PBEsol gives an yttrium-on-lanthanum substitution (YLa) in SrLaIr in P3m1, no. 156 (1-in-9 replacement) an energy of substitution of 0.23 eV.
PBEsol gives an aluminum-on-germanium substitution (AlGe) in Sc2GeSe4 in I41/amd, no. 141 (1-in-4 replacement) an energy of substitution of -1.01 eV.
HSE06 predicts that a germanium-on-tellurium substitution (GeTe) in chalcopyrite copper gallium telluride (1-in-16 replacement) (remark: doubtful: it includes the strain energy of another functional's geometry) has an energy of substitution of 2.36 eV.
PET-MAD-S 1.6 (machine-learned potential) predicts that a magnesium-on-silver substitution (MgAg) in HfPd6Ag in P4/mmm, no. 123 (1-in-4 replacement) has an energy of substitution of -1.73 eV.
HSE06 gives a manganese-on-molybdenum substitution (MnMo) in TiTaMoRh in F-43m, no. 216 (1-in-8 replacement) (remark: doubtful: it includes the strain energy of another functional's geometry) an energy of substitution of 1.83 eV.
HSE06 predicts that Sb substituting for Si in BaAu2SiSe4 in I222 (1 in 4) (remark: doubtful: a missing or small moment may come from starting with too little spin, or none) has an energy of substitution of 1.98 eV.
PBEsol predicts that a titanium-on-hafnium substitution (TiHf) in Cs2Ag2HfSe4 in C222, no. 21 (1-in-4 replacement) has an energy of substitution of 0.33 eV.
r2SCAN gives a phosphorus-on-tellurium substitution (PTe) (site 2 of 3) in Sb4Te3 in C2/m, no. 12 (1-in-18 replacement) (remark: doubtful: it includes the strain energy of another functional's geometry) an energy of substitution of 0.82 eV.
HSE06 predicts that an antimony-on-tin substitution (SbSn) in Zr6AuSn in Pm-3, no. 200 (1-in-4 replacement) has an energy of substitution of -0.38 eV.
PET-OMAD-S (machine-learned potential) gives a selenium-on-boron substitution (SeB) (site 1 of 2) in beta-molybdenum diboride (1-in-16 replacement) an energy of substitution of 3.16 eV.
optB88-vdW predicts that Sn substituting for Al (site 1 of 2) in GaAl4As3Sb2 in I-4m2 (1 in 20) (remark: doubtful: it includes the strain energy of another functional's geometry) has an energy of substitution of 1.37 eV.
PBEsol gives a lutetium-on-barium substitution (LuBa) (6-fold site) in palmierite-type Ba3Nb2O8 (1-in-12 replacement) (remark: doubtful: it includes the strain energy of another functional's geometry) an energy of substitution of 2.03 eV.
r2SCAN gives a zinc-on-gallium substitution (ZnGa) in Zr6AuGa in Pm-3, no. 200 (1-in-4 replacement) an energy of substitution of 0.93 eV.
MS-B86bl gives a nitrogen-on-oxygen substitution (NO) (next to 1 Bi and 2 Ga) in GaBiO4 in Cmmm, no. 65 (1-in-16 replacement) (remark: doubtful: it includes the strain energy of another functional's geometry) an energy of substitution of 4.05 eV.
PBEsol predicts that an oxygen-on-nitrogen substitution (O_N) (site 1 of 3) in VW5N6 in P-6m2, no. 187 (1-in-24 replacement) has an energy of substitution of -0.07 eV.
r2SCAN gives an antimony-on-tin substitution (SbSn) in Ti2ZnSn in P4/mmm, no. 123 (1-in-8 replacement) an energy of substitution of -0.15 eV.
r2SCAN+rVV10 predicts that a calcium-on-tantalum substitution (CaTa) in trirutile-type nickel tantalate (1-in-8 replacement) (remark: doubtful: it includes the strain energy of another functional's geometry) has an energy of substitution of 5.94 eV.
r2SCAN+SOC predicts that Cd substituting for Bi in Sr2Bi2O5 in P21/c (1 in 8) (remark: doubtful: it includes the strain energy of another functional's geometry) has an energy of substitution of 1.70 eV.
r2SCAN gives an arsenic-on-cobalt substitution (AsCo) in L10 CoPt (1-in-16 replacement) (remark: doubtful: the cells may be in different spin or electronic states, so their differences needn't come from the stated change) an energy of substitution of 0.31 eV.
vdW-DF-C09 predicts that a silver-on-titanium substitution (AgTi) (site 1 of 2) in hexagonal barium titanate (1-in-6 replacement) (remark: doubtful: it includes the strain energy of another functional's geometry) has an energy of substitution of 11.35 eV.
HSE06 gives a gold-on-rhodium substitution (AuRh) in Nb6MnRh in Pm-3, no. 200 (1-in-4 replacement) an energy of substitution of 0.94 eV.
PBEsol predicts that S substituting for Se in Mg2SeTe in R3m (1 in 16) has an energy of substitution of -0.27 eV.
HSE06 predicts that Al substituting for Ga in AgCd2GaTe4 in I-42m (1 in 4) has an energy of substitution of -0.41 eV.
BEEF-vdW predicts that a hafnium-on-tantalum substitution (Hf_Ta) in Ta2V3Rh in P63/mmc, no. 194 (1-in-12 replacement) (remark: doubtful: it includes the strain energy of another functional's geometry) has an energy of substitution of -0.16 eV.
r2SCAN+SOC gives a lithium-on-magnesium substitution (LiMg) (site 3 of 3) in Mg5Y3 in Cmmm, no. 65 (1-in-20 replacement) (remark: doubtful: it includes the strain energy of another functional's geometry) an energy of substitution of 0.43 eV.
PBEsol gives a rhodium-on-cobalt substitution (RhCo) in Sc2CoGa in P4/mmm, no. 123 (1-in-8 replacement) an energy of substitution of -1.14 eV.
PBEsol predicts that Nb substituting for Ta (next to 8 Co and 4 Ru) in Ta2Ru3Co3 in P-4m2 (1 in 8) has an energy of substitution of 0.24 eV.
HSE06 gives a lithium-on-platinum substitution (LiPt) in Pt2B in P63/mmc, no. 194 (1-in-16 replacement) an energy of substitution of -0.78 eV.
r2SCAN+D3(BJ)-ATM+SOC gives Hg substituting for Ag in La2Ag2O5 in C2/m (1 in 8) (remark: doubtful: it includes the strain energy of another functional's geometry) an energy of substitution of -0.11 eV.
HSE06 predicts that Mn substituting for V in Ti4VGe3 in C2/c (1 in 4) has an energy of substitution of 2.33 eV.
SevenNet-0 (machine-learned potential) predicts that a sodium-on-titanium substitution (NaTi) (8-fold site) in Ti5Ge3 in P63/mcm, no. 193 (1-in-20 replacement) has an energy of substitution of 2.41 eV.
r2SCAN gives a carbon-on-phosphorus substitution (CP) (site 4 of 6) in Ga5Al3P6As2 in Cm, no. 8 (1-in-12 replacement) an energy of substitution of 3.01 eV.